Simulation summary

We ran HSE06 hybrid DFT on Li<sub>5</sub>AlS<sub>4</sub> [Pm, no. 6] and found that its unit cell volume is 167.6 Å³, its number of formula units Z is 1 and its volume per atom is 16.76 Å³.
When ThCr2Si2-type ScCo<sub>2</sub>Si<sub>2</sub> is calculated with r2SCAN meta-GGA, the unit cell volume (10 atoms) is 133.9 Å³ and the volume per atom is 13.39 Å³.